## double perovskite WNiCa2O6(010) surface, outermost layer O, subsurface O
r²SCAN+U results
occupied surface-state energy referenced to the valence band top: 0.34 eV
onset of empty surface states below the bulk CB edge: 0.43 eV
direction-averaged surface stress (tensile positive): 0.2 N/m

## Cu3(SeO3)2Br2 (C2/m), at 300 K
r²SCAN+rVV10 results
50% thermal conductivity accumulation frequency at 100 nm grain size: 45 cm^-1
90% thermal conductivity accumulation frequency at 100 nm grain size: 175 cm^-1